Computed values

Calculations on monoclinic Co4GeSi3 (space group Pm) with PBE (remark: another spin order may be lower) yield a magnetic moment of 1.30 μB/formula unit.
With optB86b-vdW+U, we obtain for cubic Ce3CoSn (space group Pm-3m) (remark: another spin order may be lower) a magnetic moment of 2.02 μB/formula unit.
With r²SCAN+rVV10, we obtain for LiSrAs (space group Pnma) a magnetic moment of 0.00 μB/formula unit.
Calculations on orthorhombic RuZn5 (space group Cmmm) with r2SCAN yield a magnetic moment of 0.00 μB/formula unit.
With r²SCAN+U, we obtain for triclinic Li5Fe2Si2O9 (space group P-1) a magnetic moment of 0.00 μB/formula unit.
With HSE06, we obtain for rhombohedral FeGaO3 (space group R32) (remark: not the ground state) a magnetic moment of 5.0 μB/formula unit.
With HSE06, we obtain for orthorhombic MgBe3O4 (space group Pmn21) a magnetic moment of 0.00 μB/formula unit.
With r2SCAN, we obtain for hexagonal Ge2Ta4N3 (space group P-6m2) a magnetic moment of 0.00 μB/formula unit.
With r2SCAN, we obtain for tetragonal LiNi2Ga4 (space group P4/mmm) a magnetic moment of 0.00 μB/formula unit.
With r2SCAN, we obtain for tetragonal Sm3Y2Pt2Pb (space group I-42m) (remark: 4f moments left out) a magnetic moment of 0.00 μB/formula unit.
With r2SCAN, we obtain for orthorhombic KLaSi (space group Cmcm) (remark: the magnetic order is undecided) a magnetic moment of 0.15 μB/formula unit.
Calculations on monoclinic Pt2SeBr2 (space group C2/c) with r2SCAN yield a magnetic moment of 0.00 μB/formula unit.
With r2SCAN, we obtain for orthorhombic Nd2CoO4 (space group Fmmm) (remark: not the ground state) a magnetic moment of 0.02 μB/formula unit.
Calculations on NpOs2 (space group Fd-3m) with WC yield a magnetic moment of 0.00 μB/formula unit.
Calculations on tetragonal TaBS4 (space group I41/a) with r2SCAN yield a magnetic moment of 0.00 μB/formula unit.
Calculations on orthorhombic Ni4B3 with r2SCAN yield a magnetic moment of 0.00 μB/formula unit.
With r2SCAN, we obtain for orthorhombic Co3Ir (space group Pmmm) a magnetic moment of 6.81 μB/formula unit.
With r2SCAN, we obtain for triclinic Ba4LuYGa2O10 (space group P-1) a magnetic moment of 0.00 μB/formula unit.
With r2SCAN, we obtain for tetragonal HfZnGe2 (space group P4/nmm) a magnetic moment of 0.00 μB/formula unit.
Calculations on cubic Sr2RuAlO6 (space group Fm-3m) with LDA (VWN) (remark: not the ground state) yield a magnetic moment of 1.49 μB/formula unit.
Calculations on orthorhombic CoCuAg8 (space group Cmmm) with SOGGA (remark: not the ground state) yield a magnetic moment of 1.41 μB/formula unit.
With r²SCAN+rVV10, we obtain for W3TeS5 (space group Cmc21) a magnetic moment of 0.00 μB/formula unit.
With AM05, we obtain for triclinic Ti4O7 (space group P-1) a magnetic moment of 0.61 μB/formula unit.
With RPBE, we obtain for filled skutterudite PrFe4P12 (remark: 4f moments left out) a magnetic moment of 0.00 μB/formula unit.
With r2SCAN, we obtain for triclinic Eu2FeN3 (space group P-1) a magnetic moment of 16.00 μB/formula unit.
With r2SCAN, we obtain for orthorhombic La5Al11 (space group Imm2) a magnetic moment of 0.00 μB/formula unit.
With r2SCAN, we obtain for Ra3Ga3NbSi2O14 (space group P1) a magnetic moment of 0.00 μB/formula unit.
Calculations on monoclinic Co2(PO4)Cl (space group C2/c) with r²SCAN+U (remark: the magnetic order is undecided) yield a magnetic moment of 0.00 μB/formula unit.
With r2SCAN, we obtain for orthorhombic Ba2Ni2CuN2 (space group Cmce) a magnetic moment of 0.00 μB/formula unit.
With r²SCAN+rVV10, we obtain for Sn2IrO6 (space group P21/c) a magnetic moment of 0.00 μB/formula unit.
Calculations on trigonal Fe2Ga2Se5 (space group P-3m1) with rVV10 (remark: not the ground state) yield a magnetic moment of 6.42 μB/formula unit.
Calculations on tetragonal BaMn2GeTe (space group I4mm) with r²SCAN+rVV10 yield a magnetic moment of 0.00 μB/formula unit.